Mg2 Rh1 (I4/mmm, no. 139) by r2SCAN → unit cell volume 101.3 Å³, number of atoms in the cell 6
Nd2O2S (P-3m1) by PBEsol → unit cell volume 87.57 Å³, number of formula units Z 1
Au1 S1 (Cccm, no. 66) by r2SCAN → volume of the unit cell (16 atoms) 470.2 Å³
Cu2InScO4 (C2/m) by PET-OMAD-S (machine-learned potential) → cell volume (16 atoms) 210.2 Å³, volume per atom 13.13 Å³